{"formula": "B19 TiPd", "xc": "OFR2", "total magnetic moment [μB/formula unit]": 0.00}
{"formula": "MnSeO4", "sg": "No. 63", "xc": "PBEsol", "remark": "other calculations of this phase find no net moment", "total magnetic moment [μB/formula unit]": 5.00}
{"formula": "Nb2BP", "sg": "P63/mmc", "xc": "PBE", "total magnetic moment [μB/formula unit]": 0.00}
{"formula": "CoPt2NiAl4", "sg": "No. 47", "xc": "optB88-vdW", "remark": "another spin order may be lower", "total magnetic moment [μB/formula unit]": 0.60}
{"formula": "MgZnVO4", "sg": "Imma", "xc": "PBEsol", "remark": "other calculations of this phase find no net moment", "total magnetic moment [μB/formula unit]": 1.00}
{"formula": "CsNO2", "sg": "P3121", "xc": "r²SCAN", "total magnetic moment [μB/formula unit]": 0.00}
{"formula": "Ca3EuO4", "sg": "No. 166", "xc": "r2SCAN+rVV10", "remark": "the magnetic order is undecided", "total magnetic moment [μB/formula unit]": 7.00}
{"formula": "MnVN2", "sg": "No. 166", "xc": "PBE", "remark": "another spin order may be lower", "total magnetic moment [μB/formula unit]": 3.32}
{"formula": "ScMo2C2H", "sg": "No. 164", "xc": "r²SCAN", "total magnetic moment [μB/formula unit]": 0.00}
{"formula": "Y2Ir2I", "sg": "P-6m2", "xc": "PBE", "total magnetic moment [μB/formula unit]": 0.00}
{"formula": "Fe3Os3Ga2", "sg": "P-4m2", "xc": "r²SCAN", "total magnetic moment [μB/formula unit]": 9.4}
{"formula": "post-perovskite CaRhO3", "xc": "r2SCANh", "total magnetic moment [μB/formula unit]": 0.00}
{"formula": "Lu6Mn23", "sg": "No. 225", "xc": "r²SCAN", "total magnetic moment [μB/formula unit]": 34.61}
{"formula": "HfMnHg2", "sg": "No. 129", "xc": "r²SCAN", "total magnetic moment [μB/formula unit]": 0.00}
{"formula": "KSrGeNbO6", "sg": "P4/nmm", "xc": "r²SCAN", "total magnetic moment [μB/formula unit]": 0.00}
{"formula": "Ca3Fe3O8", "sg": "Cm", "xc": "r2SCAN+U", "total magnetic moment [μB/formula unit]": 4.00}